Computed values

PET-OMAD-S (machine-learned potential) predicts that CGaLi [No. 194] has a bulk modulus of 81 GPa.
PBEsol predicts that CoHf2P [No. 38] has a bulk modulus of 180 GPa.
r2SCAN+rVV10 predicts that chalcopyrite magnesium silicon arsenide has a bulk modulus of 67 GPa.
PET-OMat-S (machine-learned potential) gives TiMoSi2C4 [P3m1] a bulk modulus of 182 GPa.
PET-OMat-S (machine-learned potential) predicts that TiZn4Zr [No. 216] has a bulk modulus of 101 GPa.
r2SCAN+rVV10 predicts that AgAu2K2 [No. 71] has a bulk modulus of 40 GPa.
PBEsol predicts that CuHg2Te4Tl [No. 8] has a bulk modulus of 42 GPa.
r2SCAN+rVV10 gives C7H6CuMo2N4O7 [No. 2] a bulk modulus of 36 GPa.
r2SCAN gives EuO6V2 [No. 12] a bulk modulus of 34 GPa.
PBEsol predicts that Ga5In2Sb7 [No. 160] has a bulk modulus of 48 GPa.
r2SCAN gives AsBeLuTe [No. 156] a bulk modulus of 66 GPa.
r2SCAN predicts that EuKNaNbO5 [No. 129] has a bulk modulus of 83 GPa.